| Compound | Space group | Functional | Remark | Total magnetic moment per formula unit [μB] |
|---|---|---|---|---|
| Fe₂AsBr | R3̄m, No. 166 | DFT-PBEsol | doubtful; another spin order may be lower | 4.11 |
| NaZrReH6 | P63mc | DFT-r2SCAN | - | 0.00 |
| CrFeNi₂ | P4₂/mmc, No. 131 | DFT-r2SCAN | - | 0.79 |
| Ra3(O2)F4 | Immm | r2SCAN+rVV10 | - | 0.00 |
| Y₂ZrO₅ | Pnma, No. 62 | HSEsol | - | 0.00 |
| Na3Y(BO3)2 | Pnma | DFT-r2SCAN | - | 0.00 |
| NiSiP₄ | P2/m, No. 10 | DFT-r2SCAN | - | 0.00 |
| Ac₂O₂Te | I4/mmm, No. 139 | r2SCAN+rVV10 | - | 0.00 |